Computed values

We ran r2SCAN+rVV10 on Hg2SeO2F2 (P2/c) and found that its magnetic moment per atom is 0.0 Bohr magnetons per atom.

We ran r2SCAN meta-GGA on CaTm2S4 (Pnma) (remark: 4f moments left out) and found that its magnetic moment per atom is 0.0 Bohr magnetons per atom.

When BeBaS2 (C2/c) is calculated with r2SCAN meta-GGA, the magnetic moment per atom is 0.0 Bohr magnetons per atom.

When InS (R-3m) is calculated with r2SCAN meta-GGA, the magnetic moment per atom is 0.0 Bohr magnetons per atom.

We ran r2SCAN+U on Li3UO4 (I4/mmm) and found that its magnetic moment per atom is 0.0 Bohr magnetons per atom.

We ran r2SCAN+rVV10 on Hg3Ga2Te5Br2 (C2) and found that its magnetic moment per atom is 0.0 Bohr magnetons per atom.

We ran r2SCAN+rVV10 on ScSO4Br (P4/nmm) and found that its magnetic moment per atom is 0.0 Bohr magnetons per atom.

We ran GGA-PBE on FeNiRb2O4 (I-4) and found that its magnetic moment per atom is 0.2 Bohr magnetons per atom.